DFT results

Task: estimate the r²SCAN + SOC result for LaInSe2 [Amm2, No. 38] (remark: The undoped crystal's own electrons and holes change the coefficient by 10 μV/K or more up to 10¹⁸ per cm³ at 300 K, up to 10¹⁹ at 600 K and up to 10²⁰ at 900 K, and the second set's often at heavier doping and lower temperature too. Those values hang on the gap, and on giving electrons and holes the same relaxation time. r2SCAN usually makes a gap too narrow. HSE06 gives these bands a gap of 0.32 eV).
Answer: undoped conductivity over relaxation time (300 K) 0.050 ×10¹⁸ per Ω m s, undoped conductivity over relaxation time (600 K) 0.84 ×10¹⁸ per Ω m s and undoped conductivity over relaxation time (900 K) 2.7 ×10¹⁸ per Ω m s

Q: What does r²SCAN + SOC give for black phosphorus (P) (remark: The undoped crystal's own electrons and holes change the coefficient by 10 μV/K or more up to 10¹⁹ per cm³ at 300 K, up to 10¹⁹ at 600 K and up to 10²⁰ at 900 K, and the second set's often at heavier doping and lower temperature too. Those values, of which some even have their sign reversed, hang on the gap, and on giving electrons and holes the same relaxation time. r2SCAN can close a real gap. HSE06 gives these bands a gap of 0.41 eV)?
A: The undoped conductivity over relaxation time (300 K) is 0.92 ×10¹⁸ per Ω m s, the undoped conductivity over relaxation time (600 K) is 2.3 ×10¹⁸ per Ω m s and the undoped conductivity over relaxation time (900 K) is 4.5 ×10¹⁸ per Ω m s.

Task: estimate the HSE06 + SOC result for YAg3Se3 [R-3].
Answer: undoped conductivity over relaxation time (a, 900 K) 0.00039 ×10¹⁸ per Ω m s and undoped conductivity over relaxation time (c, 900 K) 0.00067 ×10¹⁸ per Ω m s

Q: What does HSE06 + SOC give for AuGa5Te8 [C2, No. 5]?
A: The undoped conductivity over relaxation time (300 K) is 0.00014 ×10¹⁸ per Ω m s, the undoped conductivity over relaxation time (600 K) is 0.034 ×10¹⁸ per Ω m s and the undoped conductivity over relaxation time (900 K) is 0.30 ×10¹⁸ per Ω m s.

Task: estimate the HSE06 + SOC result for GeP3 [R-3m].
Answer: undoped conductivity over relaxation time (300 K) 420 ×10¹⁸ per Ω m s, undoped conductivity over relaxation time (600 K) 420 ×10¹⁸ per Ω m s and undoped conductivity over relaxation time (900 K) 410 ×10¹⁸ per Ω m s

Q: What does r²SCAN + SOC give for TmBi2O4Cl [P4/mmm, No. 123]?
A: The undoped conductivity over relaxation time (900 K) is 0.00013 ×10¹⁸ per Ω m s.

Task: estimate the r²SCAN + SOC result for Cu2InGaSe4 [I-42m] (remark: The undoped crystal's own electrons and holes change the coefficient by 10 μV/K or more up to 10¹⁹ per cm³ at 300 K, up to 10¹⁹ at 600 K and up to 10²⁰ at 900 K, and the second set's often at heavier doping and lower temperature too. Those values, of which some even have their sign reversed, hang on the gap, and on giving electrons and holes the same relaxation time. r2SCAN usually makes a gap too narrow. HSE06 gives these bands a gap of 0.78 eV).
Answer: undoped conductivity over relaxation time (300 K) 0.18 ×10¹⁸ per Ω m s, undoped conductivity over relaxation time (600 K) 0.94 ×10¹⁸ per Ω m s and undoped conductivity over relaxation time (900 K) 2.2 ×10¹⁸ per Ω m s

Task: estimate the r²SCAN + SOC result for Sn2Sb2Te5 [P-3m1, No. 164] (remark: The undoped crystal's own electrons and holes change the coefficient by 10 μV/K or more up to 10¹⁸ per cm³ at 300 K, up to 10¹⁹ at 600 K and up to 10²⁰ at 900 K, and the second set's often at heavier doping and lower temperature too. Those values hang on the gap, and on giving electrons and holes the same relaxation time. r2SCAN usually makes a gap too narrow. HSE06 gives these bands a gap of 0.15 eV).
Answer: undoped conductivity over relaxation time (300 K) 0.22 ×10¹⁸ per Ω m s, undoped conductivity over relaxation time (600 K) 1.8 ×10¹⁸ per Ω m s and undoped conductivity over relaxation time (900 K) 5.0 ×10¹⁸ per Ω m s

Task: estimate the HSE06 + SOC result for Ca3ZnON2 [P4/mmm, No. 123].
Answer: undoped conductivity over relaxation time (900 K) 0.0012 ×10¹⁸ per Ω m s

Task: estimate the r²SCAN + SOC result for Ge7Si25 [P1, No. 1] (remark: The undoped crystal's own electrons and holes change the coefficient by 10 μV/K or more up to 10¹⁸ per cm³ at 600 K and up to 10¹⁹ at 900 K, and the second set's often at heavier doping and lower temperature too. Those values hang on the gap, and on giving electrons and holes the same relaxation time. r2SCAN usually makes a gap too narrow. HSE06 gives these bands a gap of 1.03 eV).
Answer: undoped conductivity over relaxation time (best conducting, 600 K) 0.016 ×10¹⁸ per Ω m s, undoped conductivity over relaxation time (best conducting, 900 K) 0.26 ×10¹⁸ per Ω m s, undoped conductivity over relaxation time (second, 600 K) 0.014 ×10¹⁸ per Ω m s, undoped conductivity over relaxation time (second, 900 K) 0.23 ×10¹⁸ per Ω m s, undoped conductivity over relaxation time (third, 600 K) 0.0091 ×10¹⁸ per Ω m s and undoped conductivity over relaxation time (third, 900 K) 0.17 ×10¹⁸ per Ω m s

Task: estimate the r²SCAN + SOC result for SrSnS3 [Pnma, No. 62] (remark: The undoped crystal's own electrons and holes change the coefficient by 10 μV/K or more up to 10¹⁸ per cm³ at 900 K, and the second set's often at heavier doping and lower temperature too. Those values hang on the gap, and on giving electrons and holes the same relaxation time. r2SCAN usually makes a gap too narrow. HSE06 gives these bands a gap of 1.61 eV).
Answer: undoped conductivity over relaxation time (600 K) 0.00024 ×10¹⁸ per Ω m s and undoped conductivity over relaxation time (900 K) 0.015 ×10¹⁸ per Ω m s

Task: estimate the r²SCAN + SOC result for Ag2ZnGeTe4 [I-4, No. 82] (remark: The undoped crystal's own electrons and holes change the coefficient by 10 μV/K or more up to 10¹⁹ per cm³ at 600 K and up to 10¹⁹ at 900 K, and the second set's often at heavier doping and lower temperature too. Those values, of which some even have their sign reversed, hang on the gap, and on giving electrons and holes the same relaxation time. r2SCAN usually makes a gap too narrow. HSE06 gives these bands a gap of 0.72 eV).
Answer: undoped conductivity over relaxation time (a, 300 K) 0.0030 ×10¹⁸ per Ω m s, undoped conductivity over relaxation time (a, 600 K) 0.17 ×10¹⁸ per Ω m s, undoped conductivity over relaxation time (a, 900 K) 0.90 ×10¹⁸ per Ω m s, undoped conductivity over relaxation time (c, 300 K) 0.0041 ×10¹⁸ per Ω m s, undoped conductivity over relaxation time (c, 600 K) 0.18 ×10¹⁸ per Ω m s and undoped conductivity over relaxation time (c, 900 K) 0.84 ×10¹⁸ per Ω m s

Q: What does r²SCAN + SOC give for BiCuS [P1] (remark: The undoped crystal's own electrons and holes change the coefficient by 10 μV/K or more up to 10²¹ per cm³ at 300 K, up to 10²¹ at 600 K and up to 10²¹ at 900 K, and the second set's often at heavier doping and lower temperature too. Those values, of which some even have their sign reversed, hang on the overlap, and on giving electrons and holes the same relaxation time. r2SCAN can close a real gap. HSE06 gives these bands no gap)?
A: The undoped conductivity over relaxation time (300 K) is 38 ×10¹⁸ per Ω m s, the undoped conductivity over relaxation time (600 K) is 41 ×10¹⁸ per Ω m s and the undoped conductivity over relaxation time (900 K) is 46 ×10¹⁸ per Ω m s.

Task: estimate the HSE06 + SOC result for HgCdS2 [Pna21, No. 33].
Answer: undoped conductivity over relaxation time (a, 900 K) 0.0017 ×10¹⁸ per Ω m s, undoped conductivity over relaxation time (b, 900 K) 0.0017 ×10¹⁸ per Ω m s and undoped conductivity over relaxation time (c, 900 K) 0.0019 ×10¹⁸ per Ω m s

Q: What does HSE06 + SOC give for BiAsSe3 [P21/m, No. 11]?
A: The undoped conductivity over relaxation time (600 K) is 0.0097 ×10¹⁸ per Ω m s and the undoped conductivity over relaxation time (900 K) is 0.15 ×10¹⁸ per Ω m s.

Q: What does HSE06 + SOC give for trigonal Mg3Bi2?
A: The undoped conductivity over relaxation time (a, 300 K) is 22 ×10¹⁸ per Ω m s, the undoped conductivity over relaxation time (a, 600 K) is 25 ×10¹⁸ per Ω m s, the undoped conductivity over relaxation time (a, 900 K) is 30 ×10¹⁸ per Ω m s, the undoped conductivity over relaxation time (c, 300 K) is 35 ×10¹⁸ per Ω m s, the undoped conductivity over relaxation time (c, 600 K) is 37 ×10¹⁸ per Ω m s and the undoped conductivity over relaxation time (c, 900 K) is 40 ×10¹⁸ per Ω m s.

Task: estimate the r²SCAN + SOC result for Ti2Ni2AlSb [I-42d, No. 122] (remark: The undoped crystal's own electrons and holes change the coefficient by 10 μV/K or more up to 10¹⁹ per cm³ at 600 K and up to 10²⁰ at 900 K, and the second set's often at heavier doping and lower temperature too. Those values, of which some even have their sign reversed, hang on the gap, and on giving electrons and holes the same relaxation time. HSE06 gives these bands a gap of 0.79 eV).
Answer: undoped conductivity over relaxation time (a, 600 K) 0.030 ×10¹⁸ per Ω m s, undoped conductivity over relaxation time (a, 900 K) 0.47 ×10¹⁸ per Ω m s, undoped conductivity over relaxation time (c, 600 K) 0.027 ×10¹⁸ per Ω m s and undoped conductivity over relaxation time (c, 900 K) 0.41 ×10¹⁸ per Ω m s

Q: What does r²SCAN + SOC give for AgHg2AlSe4 [I-42m, No. 121] (remark: The undoped crystal's own electrons and holes change the coefficient by 10 μV/K or more up to 10¹⁹ per cm³ at 600 K and up to 10²⁰ at 900 K, and the second set's often at heavier doping and lower temperature too. Those values, of which some even have their sign reversed, hang on the gap, and on giving electrons and holes the same relaxation time. r2SCAN usually makes a gap too narrow. HSE06 gives these bands a gap of 0.93 eV)?
A: The undoped conductivity over relaxation time (300 K) is 0.00080 ×10¹⁸ per Ω m s, the undoped conductivity over relaxation time (600 K) is 0.12 ×10¹⁸ per Ω m s and the undoped conductivity over relaxation time (900 K) is 0.76 ×10¹⁸ per Ω m s.

Q: What does r²SCAN + SOC give for MgZn4O5 [P3m1]?
A: The undoped conductivity over relaxation time (a, 900 K) is 0.0010 ×10¹⁸ per Ω m s.

Q: What does r²SCAN + SOC give for BaCaMgAsP [Cmc21] (remark: The undoped crystal's own electrons and holes change the coefficient by 10 μV/K or more up to 10¹⁸ per cm³ at 900 K, and the second set's often at heavier doping and lower temperature too. Those values hang on the gap, and on giving electrons and holes the same relaxation time. r2SCAN usually makes a gap too narrow. HSE06 gives these bands a gap of 1.29 eV)?
A: The undoped conductivity over relaxation time (600 K) is 0.00017 ×10¹⁸ per Ω m s and the undoped conductivity over relaxation time (900 K) is 0.0091 ×10¹⁸ per Ω m s.

Q: What does HSE06 + SOC give for AgCuIn2S4 [I-42m, No. 121]?
A: The undoped conductivity over relaxation time (600 K) is 0.00012 ×10¹⁸ per Ω m s and the undoped conductivity over relaxation time (900 K) is 0.0082 ×10¹⁸ per Ω m s.

Q: What does r²SCAN + SOC give for ZnPd2PtO6 [Cmmm] (remark: The undoped crystal's own electrons and holes change the coefficient by 10 μV/K or more up to 10²⁰ per cm³ at 300 K, up to 10²¹ at 600 K and up to 10²¹ at 900 K, and the second set's often at heavier doping and lower temperature too. Those values hang on the overlap, and on giving electrons and holes the same relaxation time. r2SCAN can close a real gap)?
A: The undoped conductivity over relaxation time (a, 300 K) is 2.3 ×10¹⁸ per Ω m s, the undoped conductivity over relaxation time (a, 600 K) is 5.3 ×10¹⁸ per Ω m s, the undoped conductivity over relaxation time (a, 900 K) is 7.6 ×10¹⁸ per Ω m s, the undoped conductivity over relaxation time (b, 300 K) is 2.2 ×10¹⁸ per Ω m s, the undoped conductivity over relaxation time (b, 600 K) is 4.3 ×10¹⁸ per Ω m s and the undoped conductivity over relaxation time (b, 900 K) is 5.9 ×10¹⁸ per Ω m s.

Q: What does r²SCAN + SOC give for 1T-SnSe2 (remark: The undoped crystal's own electrons and holes change the coefficient by 10 μV/K or more up to 10¹⁸ per cm³ at 600 K and up to 10¹⁹ at 900 K, and the second set's often at heavier doping and lower temperature too. Those values, of which some even have their sign reversed, hang on the gap, and on giving electrons and holes the same relaxation time. r2SCAN usually makes a gap too narrow. HSE06 gives these bands a gap of 1.21 eV)?
A: The undoped conductivity over relaxation time (a, 600 K) is 0.0060 ×10¹⁸ per Ω m s, the undoped conductivity over relaxation time (a, 900 K) is 0.18 ×10¹⁸ per Ω m s, the undoped conductivity over relaxation time (c, 600 K) is 0.0044 ×10¹⁸ per Ω m s and the undoped conductivity over relaxation time (c, 900 K) is 0.11 ×10¹⁸ per Ω m s.

Task: estimate the HSE06 + SOC result for SrGa2Te4 [I422, No. 97].
Answer: undoped conductivity over relaxation time (a, 600 K) 0.0024 ×10¹⁸ per Ω m s, undoped conductivity over relaxation time (a, 900 K) 0.049 ×10¹⁸ per Ω m s, undoped conductivity over relaxation time (c, 600 K) 0.0043 ×10¹⁸ per Ω m s and undoped conductivity over relaxation time (c, 900 K) 0.075 ×10¹⁸ per Ω m s

Task: estimate the r²SCAN + SOC result for Li2Pd [P6/mmm, No. 191] (remark: The undoped crystal's own electrons and holes change the coefficient by 10 μV/K or more up to 10²¹ per cm³ at 300 K, up to 10²¹ at 600 K and up to 10²¹ at 900 K, and the second set's often at heavier doping and lower temperature too. Those values, of which some even have their sign reversed, hang on the overlap, and on giving electrons and holes the same relaxation time. HSE06 gives these bands no gap).
Answer: undoped conductivity over relaxation time (a, 300 K) 440 ×10¹⁸ per Ω m s, undoped conductivity over relaxation time (a, 600 K) 440 ×10¹⁸ per Ω m s, undoped conductivity over relaxation time (a, 900 K) 440 ×10¹⁸ per Ω m s, undoped conductivity over relaxation time (c, 300 K) 1400 ×10¹⁸ per Ω m s, undoped conductivity over relaxation time (c, 600 K) 1400 ×10¹⁸ per Ω m s and undoped conductivity over relaxation time (c, 900 K) 1400 ×10¹⁸ per Ω m s

Task: estimate the HSE06 + SOC result for Ag2CdGeS4 [I-42m, No. 121].
Answer: undoped conductivity over relaxation time (a, 900 K) 0.00031 ×10¹⁸ per Ω m s and undoped conductivity over relaxation time (c, 900 K) 0.00027 ×10¹⁸ per Ω m s

Q: What does r²SCAN + SOC give for ThSiS [I4/mmm] (remark: The undoped crystal's own electrons and holes change the coefficient by 10 μV/K or more up to 10²¹ per cm³ at 300 K, up to 10²¹ at 600 K and up to 10²¹ at 900 K, and the second set's often at heavier doping and lower temperature too. Those values hang on the overlap, and on giving electrons and holes the same relaxation time. r2SCAN can close a real gap. HSE06 gives these bands no gap)?
A: The undoped conductivity over relaxation time (300 K) is 200 ×10¹⁸ per Ω m s, the undoped conductivity over relaxation time (600 K) is 210 ×10¹⁸ per Ω m s and the undoped conductivity over relaxation time (900 K) is 240 ×10¹⁸ per Ω m s.

Q: What does r²SCAN + SOC give for Sr3Mo2N6 [Imm2, No. 44] (remark: The undoped crystal's own electrons and holes change the coefficient by 10 μV/K or more up to 10¹⁸ per cm³ at 900 K, and the second set's often at heavier doping and lower temperature too. Those values hang on the gap, and on giving electrons and holes the same relaxation time. r2SCAN usually makes a gap too narrow. HSE06 gives these bands a gap of 2.00 eV)?
A: The undoped conductivity over relaxation time (900 K) is 0.0022 ×10¹⁸ per Ω m s.

Q: What does r²SCAN + SOC give for CaYCuS3 [Cmcm, No. 63]?
A: The undoped conductivity over relaxation time (a, 900 K) is 0.0011 ×10¹⁸ per Ω m s, the undoped conductivity over relaxation time (b, 900 K) is 0.00035 ×10¹⁸ per Ω m s and the undoped conductivity over relaxation time (c, 900 K) is 0.00044 ×10¹⁸ per Ω m s.

Q: What does r²SCAN + SOC give for HfS3 [P21/m]?
A: The undoped conductivity over relaxation time (best conducting, 900 K) is 0.0042 ×10¹⁸ per Ω m s, the undoped conductivity over relaxation time (second, 900 K) is 0.0014 ×10¹⁸ per Ω m s and the undoped conductivity over relaxation time (third, 900 K) is 0.00016 ×10¹⁸ per Ω m s.

Q: What does HSE06 + SOC give for Mg2Ga2Se5 [P-3m1, No. 164]?
A: The undoped conductivity over relaxation time (900 K) is 0.0023 ×10¹⁸ per Ω m s.

Task: estimate the r²SCAN + SOC result for Rh2O3 [Pbcn] (remark: The undoped crystal's own electrons and holes change the coefficient by 10 μV/K or more up to 10¹⁸ per cm³ at 600 K and up to 10¹⁹ at 900 K, and the second set's often at heavier doping and lower temperature too. Those values, of which some even have their sign reversed, hang on the gap, and on giving electrons and holes the same relaxation time. r2SCAN usually makes a gap too narrow. HSE06 gives these bands a gap of 2.53 eV).
Answer: undoped conductivity over relaxation time (a, 600 K) 0.0014 ×10¹⁸ per Ω m s, undoped conductivity over relaxation time (a, 900 K) 0.053 ×10¹⁸ per Ω m s, undoped conductivity over relaxation time (b, 600 K) 0.00075 ×10¹⁸ per Ω m s, undoped conductivity over relaxation time (b, 900 K) 0.036 ×10¹⁸ per Ω m s, undoped conductivity over relaxation time (c, 600 K) 0.0010 ×10¹⁸ per Ω m s and undoped conductivity over relaxation time (c, 900 K) 0.046 ×10¹⁸ per Ω m s